Q: What does HSEsol give for tantalum monoboride (TaB) in Cmcm?
A: The DOS within ~0.2 eV of EF is 0.185 states/eV per atom and the average band velocity magnitude at EF is 7.468 10⁵ m/s.

Q: What does r2SCAN+D4 give for AuLaO2 in P63/mmc?
A: The E_f is -1.92 eV/atom.

Q: What does r2SCAN with HSE06 band edges give for Vac_O in brookite titanium dioxide (site 8c at 0.18 0.51 0.35, in the growth that favours it most) (remark: further charges may be stable)?
A: The midgap formation energy is -1.77 eV.

Q: What does r2SCAN+rVV10 with HSE06 band edges give for Vac_P in ordered KMgAs0.5P0.5 in P4mm?
A: The no-phonon line energy for electron trapping by the defect in charge state +2 is 1.77 eV, the dFC (electron capture, initial charge state +2) is 0.36 eV, the avg. phonon energy (e⁻ capture at q = +2) is 28 meV, the Huang–Rhys factor (lower bound) for electron capture in the +2 charge state is 12.8, the classical activation energy for non-radiative electron capture by a centre of charge +2 is 1.36 eV and the vertical emission energy for radiative electron capture by the +2 state is 1.41 eV.